Q: What does PET-OMat-S (machine-learned potential) give for BaSrBr₂I₂ (space group Imma)?
A: The conventional cell volume is 914.0 Å³ and the number of formula units Z is 4.

Q: What does PBE give for ordered W₀.₅Mo₀.₅GeSi (space group Amm2)?
A: The conventional cell volume (12 atoms) is 174.0 Å³.

Q: What does BLYP+D3 give for Se₂S (space group C2)?
A: The conventional cell volume (Z = 2) is 164.3 Å³.

Task: estimate the EAM (force field) result for TiTa₃Co₇Cu (space group P3m1).
Answer: conventional cell volume 156.7 Å³, number of formula units Z 1 and volume per atom 13.06 Å³